Computed values

Q: What does DFT (r2SCAN) give for K3Cu4F12 (I4mm)?
A: The ρ is 4.03 g/cm³, the cohesive energy is 3.70 eV/atom and the DOS(EF) is 0.19 per eV per atom.

Task: estimate the r²SCAN result for a solid solution of 25 mol% ZnTe in CdTe, Li-doped at a level of 10^20.6 cm⁻³, after growth at 1000 °C with anion share 1.
Answer: log₁₀(p/cm⁻³) 20.32, acceptor ionization energy EA 0.0485 eV, log₁₀ of the charge carried by compensating defects in e per cm³ 19.53, base-10 logarithm of the equilibrium solubility in cm⁻³ 21.20 and supersaturation expressed as a chemical potential difference -0.115 eV

Q: What does DFT (r2SCAN) give for CaEu2Te3 (P-3m1)?
A: The cell volume per atom is 34.4 Å³/atom.

Q: What does r²SCAN+rVV10 give for KCrSnS4 (P2_1/m)?
A: The calculated lowest direct bandgap is 1.42 eV.